Simulation summary

Calculations on LaAuIn3 (space group I4mm) with r2SCAN meta-GGA yield a unit cell volume of 254.6 Å³, a number of atoms in the cell of 10 and a volume per atom of 25.46 Å³. With r2SCAN meta-GGA, we obtain for uranium tetraboride (space group P4/mbm, no. 127) a volume of the conventional unit cell of 202.0 Å³ and a number of formula units Z of 4. With PBE+U, we obtain for zinc-blende mercuric selenide (space group F-43m, no. 216) a unit cell volume (Z = 4) of 246.6 Å³ and a volume per atom of 30.83 Å³. Calculations on Ag3Hg2In3Te2Se6 (space group P1, no. 1) with GGA-PBEsol yield a volume of the conventional unit cell (16 atoms) of 464.0 Å³. With MACE-MPA-0 (machine-learned potential), we obtain for ordered Sn0.5Si0.5Se2 (space group P-3m1, no. 164) a unit cell volume (12 atoms) of 546.8 Å³ and a volume per atom of 45.57 Å³. With PET-OMat-S (machine-learned potential), we obtain for AuCu2Sn4 (space group R-3m, no. 166) a unit cell volume (hexagonal axes, Z = 3) of 461.1 Å³ and a volume per atom of 21.96 Å³. Calculations on W2Mo (space group P4/mmm, no. 123) with HSE06 hybrid DFT yield a unit cell volume of 94.12 Å³, a number of atoms in the cell of 6 and a volume per atom of 15.69 Å³. Calculations on NaScAg2Cl6 (space group R3, no. 146) with HSE06 hybrid DFT yield a unit-cell volume (hexagonal axes) of 737.1 Å³ and a number of formula units Z of 3. With PET-OMat-S (machine-learned potential), we obtain for Sc2TeS (space group R3m) a unit-cell volume (hexagonal axes, 12 atoms) of 255.5 Å³ and a volume per atom of 21.29 Å³. With PET-OMAD-S (machine-learned potential), we obtain for wurtzite aluminium antimonide a cell volume of 116.5 Å³ and a number of formula units Z of 2. With GGA-PBEsol, we obtain for Cs3RbAu2As2 (space group Pm, no. 6) a volume of the unit cell of 274.8 Å³ and a number of formula units Z of 1. With PET-OMAD-S (machine-learned potential), we obtain for Cd5S2Se3 (space group R-3m) a volume of the unit cell (hexagonal axes) of 638.2 Å³, a number of atoms in the cell of 30 and a volume per atom of 21.27 Å³.